DFT results

compound & space group & case & method & remark & result \\
\hline
Bi2PdZrO6 & C2, no. 5 & - & r²SCAN & - & bismuth electric field gradient (V_zz) 20.1 ×10²¹ V/m²; asymmetry parameter η of the Bi EFG tensor 0.85; Bi quadrupolar coupling constant C_Q (absolute value) 205 MHz; max. NQR freq. (Bi) 32.0 MHz; zirconium electric field gradient (V_zz) -7.04 ×10²¹ V/m²; asymmetry parameter η of the Zr EFG tensor 0.87 \\
LiRhSe2 & P-3m1, no. 164 & - & r²SCAN & - & cell volume per atom 18 Å3/atom \\
Ga2O(PO4) & P-1, no. 2 & at 300 kelvin & r²SCAN & - & cubic-to-harmonic force ratio in percent at classical thermal displacements 13; percentage share of four-phonon interactions in the scattering of heat-conducting phonons 20; coherences' conductivity κ_C as a percentage of total lattice thermal conductivity 17 \\
NaBiO2 & C2/c, no. 15 & - & r²SCAN & - & modulus of rigidity 24.7 GPa; E 63.1 GPa; Poisson's ratio ν 0.28; ρ_calc 7.07 g/cc; hydrostatic bulk modulus 41.8 GPa; universal anisotropy factor A_U 1.7 \\
Pb3Hf2SnO9 & P3m1, no. 156 & - & MACE-MPA-0 (machine-learned potential) & - & cell volume per atom 15 Å3/atom \\
2H-WS2 & P63/mmc & Na on W's site & DD-RSH-CAM & - & acceptor ionization energy (-/0) 0.26 eV; E_c − ε(-/0) 1.35 eV; ε(2-/-) − E_v 1.06 eV; E_c − ε(2-/-) 0.56 eV \\
Cs3K2TlF6 & C2/m & - & r2SCAN shifted to the HSE06 gap + spin-orbit coupling & - & n(0) 1.59; electronic contribution to the dielectric constant 2.52; RI at 589 nm 1.61; optical anisotropy Δn in the long-wavelength limit 0.006; birefringence value (Δn) at λ = 589 nm 0.007; Abbe number (ν_d) 41 \\
La6GaPb2 & Amm2 & - & SevenNet-l3i5 (machine-learned potential) & doubtful: it relaxed to a cell whose proportions differ from the given one's by over 8% & frequency of the lowest Γ-point optical mode (negative values denote imaginary frequencies) 28.39 cm-1 \\
film of Pd(100) on Ba2ZnN2(001) & - & - & r2SCAN+rVV10 & - & smallest cross-interface atomic separation 2.09 Å; dipole potential step across the interface 3.35 eV \\
La4Ag3Ga & P4/mmm, no. 123 & - & r²SCAN & - & R(450 nm) 48 %; R(550 nm) 55 %; R(633 nm) 56 %; R(650 nm) 57 % \\
AcHF4 & Cmcm, no. 63 & - & r²SCAN & - & distance to the convex hull 67 meV/atom; E_coh per atom 5.12 eV/atom; ρ_calc 5.25 g/cc; DFT+SOC formation energy -3.551 eV/atom \\
Cs2Rb2OCl2 & I4/mmm, no. 139 & - & r2SCAN+rVV10 & - & distance to the convex hull 28 meV/atom; E_coh per atom 3.04 eV/atom; ρ_calc 3.52 g/cc \\